According to r²SCAN+U, CrO(OH) in Pmn21 has an electric field gradient V_zz at Cr of -0.56 ×10²¹ V/m², a chromium electric field gradient (EFG) asymmetry parameter of 0.66, a Cr NQCC (absolute value) of 2.03 MHz, a highest Cr NQR frequency of 1.09 MHz, an electric field gradient V_zz at H of 1.81 ×10²¹ V/m² and a hydrogen electric field gradient (EFG) asymmetry parameter of 0.10.

According to r²SCAN+SOC, BaLaAuTe3 in Cmcm (remark: The undoped crystal's own electrons and holes change the coefficient by 10 μV/K or more up to 10¹⁸ per cm³ at 900 K, and the second set's often at heavier doping and lower temperature too. Those values hang on the gap, and on giving electrons and holes the same relaxation time. r2SCAN usually makes a gap too narrow. HSE06 gives these bands a gap of 1.17 eV) has a relaxation-time-normalized electrical conductivity of the undoped crystal parallel to the a axis at 600 K of 0.00046 ×10¹⁸ per Ω m s, a relaxation-time-normalized electrical conductivity of the undoped crystal parallel to the a axis at 900 K of 0.020 ×10¹⁸ per Ω m s, a σ_bb/τ at zero doping and T = 600 K of 0.00018 ×10¹⁸ per Ω m s, a σ_bb/τ at zero doping and T = 900 K of 0.0083 ×10¹⁸ per Ω m s, a σ_cc/τ at zero doping and T = 600 K of 0.00020 ×10¹⁸ per Ω m s and a σ_cc/τ at zero doping and T = 900 K of 0.0091 ×10¹⁸ per Ω m s.

At the rVV10 level, a freestanding sheet of BGaNP in C2/m, monoclinic (5 layers) shows a surface electron affinity of 4.08 eV.

At the r²SCAN shifted to the HSE06 gap level, Ba2N6P2Th in R-3m, rhombohedral shows a n_o(589 nm) of 2.39 and a refractive index at 589 nm for light polarized along c of 2.10.

At the r²SCAN level, AgGaSr in Pnma, orthorhombic shows a fraction of daylight transmitted by a 10-nm-thick film of 25 %, a hyperbolic bandwidth of 0.00 eV and a mean interband ε″ (800–2500 nm) of 35.

At the rVV10 level, C8H16N2O8S2 in P-1, triclinic (at 3 GPa) (remark: doubtful: the cell isn't fully relaxed) shows a CBM effective mass of 3.69 m_e.

At the r²SCAN+U+rVV10 level, Cl6TiZr2 in P6_3/m, hexagonal (temperature: 300, grain: 20) (remark: without scattering by spins) shows a phonon thermal conductivity κ_ph in the direction where it is highest, from the Boltzmann equation with r2SCAN+U at room temperature of 16.35 W/m-K, an average κ_L at room temperature without isotope scattering (r2SCAN+U, phonon BTE) of 11.72 W/m-K, a BTE-calculated LTC along the a axis at room temperature using r2SCAN+U of 16.35 W/m-K, a b-axis κ_L at room temperature from the phonon BTE with r2SCAN+U of 16.35 W/m-K and a κ_L along c at room temperature (r2SCAN+U, phonon BTE) of 1.32 W/m-K.

According to r²SCAN, Hf5In3 in P4/mmm, tetragonal has a reflectivity (450 nm) of 49 %, a reflectivity (550 nm) of 53 %, a reflectivity (633 nm) of 53 % and a reflectivity (650 nm) of 52 %.

At the r²SCAN level, CSi7 in P-43m, cubic shows a reflectivity (450 nm) of 40 %, a reflectivity (550 nm) of 35 %, a reflectivity (633 nm) of 34 % and a reflectivity (650 nm) of 34 %.

According to r²SCAN+rVV10, Au2GeBr6 in C2/c has an avg. Bader vol. (Au) of 25.1 Å³, an avg. Bader vol. (Ge) of 13.2 Å³ and an avg. Bader vol. (Br) of 38.0 Å³.

At the r²SCAN+rVV10 shifted to the HSE06 gap level, Cu2MnSe3SnTe in Cm, monoclinic shows a RI at 589 nm (23° from the c axis) of 2.87, a n (λ = 589 nm, E at 15° to b) of 2.88 and a principal refractive index at 589 nm (60° from a) of 3.45.

At the r²SCAN level, Nb14SnTi in P4/mmm, tetragonal shows a shortest Nb–Nb bond length of 2.80 angstrom, a Ti–Nb nearest-neighbor distance of 2.86 angstrom and a Nb–Sn nearest-neighbor distance of 2.94 angstrom.

According to r²SCAN, Au3Ca3Ga in C2/m, monoclinic has a DOS at E_F with SOC of 0.55 per eV per atom.

At the HSE06 level, a neutral Al vacancy (6-fold site) in Co2AgCu2Al5 in Cm (30-atom cell) (remark: doubtful: the average over energy may be far from the value at the Fermi level itself, and can even change the other way) shows a N(E) within ~0.4 eV of E_F of 0.293 states/eV per atom.

According to HSE06, NiPd2 in I4/mmm, tetragonal (remark: doubtful: the result may have an error that comes from the set-up or the analysis) has a lowest zone-center optical phonon frequency (negative if imaginary) of -96.93 cm⁻¹.

According to r²SCAN+rVV10, Ac2HgO2S2 in P-3m1, trigonal has an E_form of -2.43 eV/atom.

At the r²SCAN level, NaMgCl3 in R-3 shows a K_0 of 32 GPa.

According to HSE06, SrCuF4 in I4/mcm has a clamped-ion dielectric permittivity ε(∞) of 2.23, an optical refractive index of 1.49, a n_max − n_min of 0.021, a below-bandgap Fresnel reflectance of 0.039 and an electronic polarizability α_e of 5.88 Å³ per formula unit.

At the r²SCAN+rVV10 level, ordered CuIn0.5Ga0.5Te2 in I-42m, tetragonal shows a r.m.s. amplitude of thermal vibration of Te along the c-axis at T = 298 K of 0.103 angstrom and a √⟨u_⊥c²⟩ of Te at 298 K of 0.107 angstrom.

According to r²SCAN+rVV10, Hf2S5TeZr in P1, triclinic has a calculated E_gap of 0.99 eV.

According to PBEsol, Na2IrF6 in P-31m (at 15 GPa) has a N(E) within ~0.2 eV of E_F of 0.745 states/eV per atom, an electron spin polarization in an energy window around E_F of -98.77 % and a maximum spin magnetic moment on a single atom of 0.474 Bohr magnetons.

According to r²SCAN+D3(BJ), zirconium disulphide in R-3m, rhombohedral (+2% biaxial strain in the (0001) plane, other dimensions held) has a strain energy per atom of 9.143 meV per atom and a ⟨σ_∥⟩ (tension positive) of 3.155 GPa.

According to HSE06+SOC, holes in SrV2O6 in C2/c (remark: The holes are so heavy that they may hop rather than move in bands, which the calculation assumes) has a max. power factor/τ (T = 300 K) of 9.1 ×10¹⁰ W/(m K² s), a max. power factor/τ (T = 600 K) of 11 ×10¹⁰ W/(m K² s) and a max. power factor/τ (T = 900 K) of 11 ×10¹⁰ W/(m K² s).

According to r²SCAN, Ag2HfO6Te in R3, rhombohedral (remark: has imaginary modes; without LO-TO splitting) has a maximum zone-center phonon frequency (no LO-TO splitting) of 667 cm⁻¹.

According to r²SCAN, In3MgSc2 in Cmmm, orthorhombic has a 11 component of the elastic stiffness tensor in Voigt notation of 105 GPa, a 12 component of the elastic stiffness tensor in Voigt notation of 46.0 GPa, a 13 component of the elastic stiffness tensor in Voigt notation of 58.0 GPa, a 22 component of the elastic stiffness tensor in Voigt notation of 104 GPa, a 23 component of the elastic stiffness tensor in Voigt notation of 40.2 GPa and a 33 component of the elastic stiffness tensor in Voigt notation of 96.3 GPa.

At the HSE06 level, Er2C2Te in C2/c (remark: 4f moments left out) shows a magnetic moment per atom of 0.00 μ_B/atom.

According to r²SCAN, IrK3NaO6 in R-3c, rhombohedral has an electric field gradient V_zz at K of -1.94 ×10²¹ V/m², a potassium electric field gradient (EFG) asymmetry parameter of 0.53, a K NQCC (absolute value) of 2.82 MHz, a highest K NQR frequency of 1.48 MHz, an electric field gradient V_zz at Na of -1.64 ×10²¹ V/m² and a sodium electric field gradient (EFG) asymmetry parameter of 0.04.

According to r²SCAN, β-MgMoO4 in C2/m has a hole polaron coupling constant α of 4.8 and a Frohlich parameter (electron) of 4.9.

According to r²SCAN, Ni6Sc5Ti in Immm, orthorhombic has a N_3d(E_F) of Sc in states/(eV·Sc atom) of 0.63, a N_3d(E_F) of Ti in states/(eV·Ti atom) of 0.93 and a N_3d(E_F) of Ni in states/(eV·Ni atom) of 0.49.

At the PBEsol level, GaAlSSe2 in Cc (-3% biaxial strain in the (001) plane) shows a cell volume per atom of 22.3 Å³/atom.

According to r²SCAN+rVV10 shifted to the HSE06 gap, Br6CdKPu in P-31c, trigonal has a direct-transition absorption onset at α = 1 × 10⁴ cm⁻¹ of 5.13 eV, a calculated optical absorption onset relative to E_g of 1.68 eV, a direct-transition absorption onset at α = 10 × 10⁴ cm⁻¹ of 5.35 eV, an α at 589 nm (direct transitions only) of 0.00 per μm and an ideal solar conversion efficiency of a 0.5 micron thick PV cell without phonon-assisted absorption of 0.2 %.

At the r²SCAN+U level, F4FeSb in C2/m, monoclinic shows a magnetic moment per atom of 0.00 μ_B/atom.